First-principles data

AlGeO3 (P-31m) (temperature: 300) was studied in Boltzmann equation in PET-MAD, on a structure that the potential relaxed and DFT didn't, where its MLIP-BTE ⟨κ_lat⟩ at 300 K equals 42.02 W/m-K, its phonon thermal conductivity in the direction of highest conductivity at 300 K from Boltzmann transport calculations with an ML potential equals 51.30 W/m-K, its lowest directional lattice thermal conductivity at 300 K from the Boltzmann transport equation with a machine-learning interatomic potential equals 23.47 W/m-K, its MLIP-based Boltzmann-transport lattice thermal conductivity anisotropy (highest/lowest direction) at 300 K equals 2.19, its mean lattice contribution to the thermal conductivity at 300 K with all elements monoisotopic (Boltzmann equation, machine-learnt potential) equals 43.49 W/m-K and its mean relative phonon linewidth at 300 K (BTE, machine-learning potential) equals 0.68 %.
La2Mo3O12 (lanthanum(III) molybdate) (No. 15) (temperature: 300) was studied in Boltzmann equation in PET-MAD, on a structure that the potential relaxed and DFT didn't, where its MLIP-BTE ⟨κ_lat⟩ at 300 K equals 1.37 W/m-K, its phonon thermal conductivity in the direction of highest conductivity at 300 K from Boltzmann transport calculations with an ML potential equals 1.60 W/m-K, its lowest directional lattice thermal conductivity at 300 K from the Boltzmann transport equation with a machine-learning interatomic potential equals 1.21 W/m-K, its MLIP-based Boltzmann-transport lattice thermal conductivity anisotropy (highest/lowest direction) at 300 K equals 1.32, its mean lattice contribution to the thermal conductivity at 300 K with all elements monoisotopic (Boltzmann equation, machine-learnt potential) equals 1.38 W/m-K and its mean relative phonon linewidth at 300 K (BTE, machine-learning potential) equals 3.36 %.